{"formula": "Sr3Zn2P4", "sg": "C2/m", "xc": "r²SCAN", "u_rms(P) along a at 298 K [angstrom]": 0.087, "rms displacement of P along the b axis at 298 K [angstrom]": 0.098, "√⟨u_c²⟩ of P at 298 K [angstrom]": 0.089}
{"formula": "Sc2AlMoO6", "sg": "R3", "xc": "r2SCAN+U", "√⟨u_c²⟩ of O at 298 K [angstrom]": 0.072, "square root of the mean-square displacement (MSD) of O along an axis normal to c at 298 K [angstrom]": 0.067}
{"formula": "tetragonal VBe12", "sg": "I4/mmm, tetragonal", "xc": "r²SCAN", "√⟨u_c²⟩ of V at 298 K [angstrom]": 0.052, "square root of the mean-square displacement (MSD) of V along an axis normal to c at 298 K [angstrom]": 0.056, "√⟨u_c²⟩ of Be at 298 K [angstrom]": 0.076, "square root of the mean-square displacement (MSD) of Be along an axis normal to c at 298 K [angstrom]": 0.072}
{"formula": "monoclinic MgNiGe2O6", "sg": "C2/c, monoclinic", "xc": "r2SCAN+U", "u_rms(Ge) along a at 298 K [angstrom]": 0.064, "rms displacement of Ge along the b axis at 298 K [angstrom]": 0.070, "√⟨u_c²⟩ of Ge at 298 K [angstrom]": 0.069, "u_rms(O) along a at 298 K [angstrom]": 0.089, "rms displacement of O along the b axis at 298 K [angstrom]": 0.091, "√⟨u_c²⟩ of O at 298 K [angstrom]": 0.084}
{"formula": "zircon-type ThGeO4", "xc": "r²SCAN", "√⟨u_c²⟩ of Th at 298 K [angstrom]": 0.057, "square root of the mean-square displacement (MSD) of Th along an axis normal to c at 298 K [angstrom]": 0.065, "√⟨u_c²⟩ of Ge at 298 K [angstrom]": 0.053, "square root of the mean-square displacement (MSD) of Ge along an axis normal to c at 298 K [angstrom]": 0.069, "√⟨u_c²⟩ of O at 298 K [angstrom]": 0.076, "square root of the mean-square displacement (MSD) of O along an axis normal to c at 298 K [angstrom]": 0.098}
{"formula": "orthorhombic PtSnS", "sg": "Pca21, orthorhombic", "xc": "r²SCAN", "u_rms(Pt) along a at 298 K [angstrom]": 0.063, "rms displacement of Pt along the b axis at 298 K [angstrom]": 0.061, "√⟨u_c²⟩ of Pt at 298 K [angstrom]": 0.064, "u_rms(Sn) along a at 298 K [angstrom]": 0.068, "rms displacement of Sn along the b axis at 298 K [angstrom]": 0.069, "√⟨u_c²⟩ of Sn at 298 K [angstrom]": 0.069}
{"formula": "monoclinic Ni2Co(PO4)2", "sg": "P21, monoclinic", "xc": "r2SCAN+U", "u_rms(Ni) along a at 298 K [angstrom]": 0.076, "rms displacement of Ni along the b axis at 298 K [angstrom]": 0.068, "√⟨u_c²⟩ of Ni at 298 K [angstrom]": 0.071, "u_rms(Co) along a at 298 K [angstrom]": 0.073, "rms displacement of Co along the b axis at 298 K [angstrom]": 0.078, "√⟨u_c²⟩ of Co at 298 K [angstrom]": 0.071}